Calculations on 3R-WS2 [R3m, no. 160] (ε_biax = +2.4% in the (0001) plane, all other strains zero) with HSE06+D3(BJ) yield a computed band gap of 1.19 eV. Experimentally, unstrained WS2 (3R, R3m) has an optical gap of 2.07 eV.
With r²SCAN, we obtain for Sc4GeSe3 [I4/mmm, no. 139] an interband ε2 (0.5 eV) of 20, an interband ε2 (0.75 eV) of 6.4, an interband ε2 (1 eV) of 3.9, an interband ε2 (1.25 eV) of 4.9, an interband ε2 (1.5 eV) of 6.2 and an interband ε2 (2 eV) of 8.3.
Calculations on ScMgCsF6 [Imma, no. 74] with HSE06 yield a computed band gap of 8.57 eV.
With r2SCAN+U+rVV10, we obtain for NaCaMnBr6 [P312] a field gradient Vzz (Br) of 27.3 ×10²¹ V/m², a field gradient's asymmetry (Br) of 0.46, a quadrupole coupling size (Br) of 204 MHz and a highest NQR line (Br) of 105 MHz.
With PET-MAD-S 1.6 (machine-learned potential), we obtain for Cu2SrSe2 [I4/mmm, no. 139] an elastic constant C44 of 16.62 GPa, a Poisson's ratio (Hill average) of 0.320, a longitudinal speed of sound in a polycrystal of 4.022 km/s, a transverse speed of sound in a polycrystal of 2.070 km/s and an elastic Debye temperature of 253.6 K.
With r2SCAN+rVV10 shifted to the HSE06 gap, we obtain for NaSH·H2O [C2/m, no. 12] a refractive index at 589 nm (at 38° from c) of 1.60, a refractive index at 589 nm (along b) of 1.62 and a refractive index at 589 nm (at 50° from a) of 1.66.
Calculations on Ti2PbO5 [Pmmn, no. 59] (P = 1.5 GPa) with TPSSh yield a computed smallest direct gap of 3.259 eV.
Calculations on Cs3(NH3)4F3 [I-43d] with r²SCAN yield an electron density of states mass of 0.44 m_e, an effective density of conduction states at 300 K of 7.4e+18 per cm³, a distance to the next conduction band of 1.53 eV, a hole mass of 8.3 m_e, a hole density of states mass of 11 m_e and an effective density of valence states at 300 K of 9.2e+20 per cm³.